DFT-PBEsol predicts that rhombohedral As2 K4 Zn1 [R3̄m] has a cell volume (hexagonal axes) of 748.4 Å³ and a number of atoms in the cell of 21.

MACE-MPA-0 (machine-learned potential) gives FeCo5Al2 [I4/mmm] a cell volume (16 atoms) of 185.6 Å³.

DFT (LDA) predicts that orthorhombic Cl3 F1 [Cmc2₁] has a cell volume (16 atoms) of 309.6 Å³.

DFT-PBEsol gives tetragonal P3 Rh4 Y1 [P4/mmm] a cell volume of 116.9 Å³ and a number of atoms in the cell of 8.

SevenNet-0 (machine-learned potential) gives tetragonal Pb2 S3 Sn2 Te1 [P4/mmm] a cell volume of 225.5 Å³ and a number of formula units Z of 1.

DFT (r2SCAN) predicts that monoclinic Ca1 O21 P6 Ta2 [C2/m] has a cell volume of 1748 Å³ and a number of atoms in the cell of 120.

DFT (LDA) predicts that Li2NbOsSe6 [R3] has a cell volume (hexagonal axes) of 575.7 Å³ and a number of formula units Z of 3.

SG4 gives tetragonal Au1 Nb7 [P4/mmm] a cell volume (8 atoms) of 139.3 Å³.

DFT (r2SCAN) predicts that DyAsO4 [I41/amd] has a cell volume of 313.2 Å³, a number of atoms in the cell of 24 and a volume per atom of 13.05 Å³.

DFT-PBE predicts that orthorhombic Ir1 Ni1 Si2 [Pmc2₁] has a cell volume (Z = 2) of 107.2 Å³.

DFT (LDA) predicts that trigonal Hg1 Pb1 Se2 [P3m1] has a cell volume of 129.2 Å³ and a number of atoms in the cell of 4.

PET-OMat-S (machine-learned potential) predicts that cubic Mo1 Te2 [Pa3̄] has a cell volume of 305.7 Å³ and a number of formula units Z of 4.